Computed values

| formula | functional | remark | density of the dielectric [g cm⁻³] | gate dielectric optical permittivity ε$_{opt}$ |
|---|---|---|---|---|
| Mg$_{0.6}$La$_{0.4}$O$_{1.2}$ on a GaN substrate | r²SCAN | a learned potential made the glass | 4.620 | 3.540 |
| amorphous Y0.8Hf0.2O1.16N0.29 on GaN | r²SCAN | a learned potential made the glass | 5.818 | 4.339 |
| Sn$_{0.7}$Al$_{0.3}$O$_{1.85}$ on an InGaAs$_{2}$ substrate | r²SCAN | a learned potential made the glass; this method failed its lab check | 5.359 | 3.628 |